DFT results

When LiSnBr<sub>3</sub> in R3c is calculated with r²SCAN+rVV10, the net moment is 0.00 μB/formula unit.
We ran r²SCAN+D4 on (POCl<sub>3</sub>)(P<sub>4</sub>O<sub>9</sub>) in R3m and found that its total magnetic moment is 0.00 μB/formula unit.
When NaAuI<sub>2</sub> in Pmmn is calculated with DFT-HSE06, the total magnetization is 0.00 μB per formula unit.
When Pb<sub>3</sub>Sb<sub>2</sub>Se<sub>5</sub>Br<sub>2</sub> in P-3m1 is calculated with HSE06+D3, the magnetic moment is 0.00 μB/formula unit.
When LiTlS in P4/nmm is calculated with DFT-r2SCAN, the net magnetic moment is 0.00 μB per formula unit.
When BiAs<sub>3</sub>O<sub>6</sub> in P-3 is calculated with r²SCAN+rVV10, the M<sub>tot</sub> per f.u. is 0.00 μ_B.
When Cu<sub>2</sub>FeF<sub>6</sub> in P2<sub>1</sub> is calculated with r²SCAN+U, the total magnetic moment is 0.00 μB/formula unit.
We ran DFT-r2SCAN on Mg6Ge2Si in Immm and found that its total spin moment is 0.00 μB per formula unit.
When Li<sub>2</sub>MnNpCl<sub>8</sub> in P2/m is calculated with r²SCAN+U, the magnetic moment per formula unit is 0.00 μB.
We ran optB86b-vdW on LuCo3B2 in P6/mmm and found that its net magnetic moment is 0.00 μB per formula unit.
When Li<sub>2</sub>WS<sub>4</sub> in I-42m is calculated with vdW-DF-cx, the total spin moment is 0.00 μB per formula unit.
We ran DFT-r2SCAN on Lu<sub>2</sub>BeO<sub>4</sub> in P2<sub>1</sub>/m and found that its magnetic moment per formula unit is 0.00 μB.